compound, method, remark, result
Pm-3m YPt3(110) on Pmc21 AlInN2(100) [wurtzite (11-20)], r²SCAN+rVV10, this method failed a lab check: work of separation, ideal work of separation 2.63 J/m2
ZrS3 (001) [P21/m]/HfSe3 (001) [P21/m], r²SCAN+rVV10, -, ideal work of separation 0.33 J/m2; d_min (film–substrate) 3.72 Å; interface dipole (ID) 0.01 eV
Gd2Ti2O7 (110) [Fd-3m]/ScAlO3 (100) [Pnma], r²SCAN+rVV10, -, ideal work of separation 1.48 J/m2; d_min (film–substrate) 1.97 Å; interface dipole (ID) -0.39 eV
TiN (001) in contact with ZrO2-ended BaZrO3 (001), r²SCAN+rVV10, this method failed a lab check: a work of adhesion's change between two substrates, ideal work of separation 0.90 J/m2; W_adh (upper limit 2 × metal surface energy) 0.90 J/m2; equilibrium contact angle 120 deg
Li (100) [Im-3m]/ScNi2 (100) [Fd-3m], r²SCAN+rVV10, -, ideal work of separation 2.13 J/m2; d_min (film–substrate) 2.58 Å; contact potential difference V_CPD -1.27 eV
CaAg (010) [Cmcm]/SrMg2Bi2 (0001) [P-3m1], r²SCAN+rVV10, this method failed a lab check: work of separation, ideal work of separation 1.05 J/m2
Co2FeAl (110) [Fm-3m]/Ta2Se3 (10-1) [P21/m], r²SCAN+rVV10, -, ideal work of separation 1.38 J/m2; d_min (film–substrate) 2.30 Å; contact potential difference V_CPD 0.27 eV
Rb2O (110) [Fm-3m]/Ca3BiN (110) [Pm-3m], r²SCAN+rVV10, -, ideal work of separation 1.09 J/m2; d_min (film–substrate) 2.21 Å; interface dipole (ID) -1.42 eV
BAs (110) [F-43m]/MgSb2O6 (101) [P42/mnm], r²SCAN+rVV10, -, ideal work of separation 1.83 J/m2; d_min (film–substrate) 1.34 Å; interface dipole (ID) -0.835 eV
P4/mmm MnPt(110) on I4/mcm Co2B(110), r²SCAN+rVV10, -, ideal work of separation 4.12 J/m2; d_min (film–substrate) 2.37 Å; contact potential difference V_CPD -0.27 eV
Ni3P (110) [I-4]/BaHI (001) [P4/nmm], r²SCAN+rVV10, this method failed a lab check: work of separation, ideal work of separation 0.43 J/m2
HfSi (001) [Pnma]/Y2S3 (10-1) [P21/m], r²SCAN+rVV10, this method failed a lab check: work of separation, ideal work of separation 1.09 J/m2